DFT results

Formula; Symmetry; Method; Result
U₄Ru₇Ge₆; #229; r2SCAN; "cell volume V 579.7 Å³; number of atoms in the cell 34"
trigonal Te; -; PBE+D3; unit cell volume (3 atoms) 98.93 Å³
ordered Hf₀.₂₅Zr₀.₂₅Ti₀.₅NiGe; #6; PBEsol; "cell volume 185.6 Å³; number of atoms in the cell 12"
Tc₃Ge₃As₄; #166; r2SCAN+rVV10; "unit cell volume (hexagonal axes) 1002 Å³; number of atoms in the cell 60"
Cu₂MgTiS₄; #121; r2SCAN; "unit cell volume 313.1 Å³; number of atoms in the cell 16; volume per atom 19.57 Å³"
TaOF₂; #12; HSE06+D3; "unit cell volume 207.5 Å³; number of atoms in the cell 16; volume per atom 12.97 Å³"
C₁₄H₁₈Ag₂Cl₄P₂; #12; r2SCAN+D3(BJ); "volume of the unit cell (80 atoms) 980.3 Å³; volume per atom 12.25 Å³"
Hf₂NTe; #25; PBE; unit cell volume (4 atoms) 72.23 Å³